Simulation summary

NiAs-type MoN was studied in DFT-r2SCAN, where its unscreened plasma energy of the conduction electrons equals 8.22 eV, its lowest unscreened intraband plasma energy over electric-field directions equals 6.64 eV, its energy of the lowest plasmon mode equals 13.07 eV, its Q_LSP (−ε′/ε″) at 633 nm equals 0.18, its solar absorptivity of the opaque material equals 30 % and its VLT (10 nm film) equals 29 %. Within DFT-r2SCAN, hexagonal In2Pd4ZrHf in No. 187 is found to have an unscreened plasma energy of the conduction electrons of 4.61 eV, a lowest unscreened intraband plasma energy over electric-field directions of 3.92 eV, an energy of the lowest plasmon mode of 12.42 eV, a solar absorptivity of the opaque material of 48 %, a VLT (10 nm film) of 28 % and an energy width ΔE of the hyperbolic window of 0.00 eV. monoclinic Y5SrTe6 in No. 12 was studied in r²SCAN+rVV10, where its unscreened plasma energy of the conduction electrons equals 3.94 eV, its lowest unscreened intraband plasma energy over electric-field directions equals 3.41 eV, its energy of the lowest plasmon mode equals 15.58 eV, its Q_LSP (−ε′/ε″) at 633 nm equals 0.29, its solar absorptivity of the opaque material equals 48 % and its VLT (10 nm film) equals 80 %. Mg2Rh4InGe in P4/mmm was studied in DFT-r2SCAN, where its unscreened plasma energy of the conduction electrons equals 4.39 eV, its lowest unscreened intraband plasma energy over electric-field directions equals 4.12 eV, its energy of the lowest plasmon mode equals 17.80 eV, its solar absorptivity of the opaque material equals 46 %, its VLT (10 nm film) equals 25 % and its energy width ΔE of the hyperbolic window equals 0.00 eV. monoclinic Sn2Ag3La2 in No. 12 was studied in DFT-r2SCAN, where its unscreened plasma energy of the conduction electrons equals 3.31 eV, its lowest unscreened intraband plasma energy over electric-field directions equals 2.56 eV, its energy of the lowest plasmon mode equals 11.85 eV, its solar absorptivity of the opaque material equals 47 %, its VLT (10 nm film) equals 27 % and its energy width ΔE of the hyperbolic window equals 0.00 eV. Within DFT-r2SCAN, tetragonal MoTa4 in No. 139 is found to have an unscreened plasma energy of the conduction electrons of 7.63 eV, a lowest unscreened intraband plasma energy over electric-field directions of 6.76 eV, an energy of the lowest plasmon mode of 22.58 eV, a solar absorptivity of the opaque material of 35 %, a VLT (10 nm film) of 26 % and an energy width ΔE of the hyperbolic window of 0.00 eV. Within DFT-r2SCAN, cubic Ni25Ba6S27 in No. 221 is found to have an unscreened plasma energy of the conduction electrons of 1.31 eV, an energy of the lowest plasmon mode of 15.55 eV, a solar absorptivity of the opaque material of 56 %, a VLT (10 nm film) of 47 % and a mean interband ε″ (800–2500 nm) of 22. tetragonal Fe4Mn2GeSi in No. 115 was studied in DFT-r2SCAN, where its unscreened plasma energy of the conduction electrons equals 4.98 eV, its lowest unscreened intraband plasma energy over electric-field directions equals 4.70 eV, its energy of the lowest plasmon mode equals 19.35 eV, its Q_LSP (−ε′/ε″) at 633 nm equals 0.01, its solar absorptivity of the opaque material equals 42 % and its VLT (10 nm film) equals 25 %.